DFT results

triclinic HfO5Pd2 [P-1] by r2SCAN => volume of the conventional unit cell (Z = 8) 737.9 Å³, volume per atom 11.53 Å³
rhombohedral Be2CMgN6Ti5 [R3m] by r2SCAN => unit cell volume (hexagonal axes) 404.1 Å³, number of atoms in the cell 45, volume per atom 8.980 Å³
tetragonal AuCa2NPd [P4/mmm] by r2SCAN => unit cell volume (5 atoms) 95.20 Å³
Mg4ZnHg3F8 [R-3m] by PBEsol => unit-cell volume (hexagonal axes, 48 atoms) 828.1 Å³
trigonal CTaTi [P-3m1] by SCAN => unit cell volume (6 atoms) 79.80 Å³
tetragonal Co2GaNb2Sb [I-42d] by r2SCAN => cell volume V 392.6 Å³, number of formula units Z 4
cubic AlFe2Si [Fm-3m] by HSE06 => cell volume 168.5 Å³, number of formula units Z 4, volume per atom 10.53 Å³
Rb2NaNp3O12 [R-3m] by r2SCAN => unit cell volume (hexagonal axes, Z = 3) 972.0 Å³, volume per atom 18.00 Å³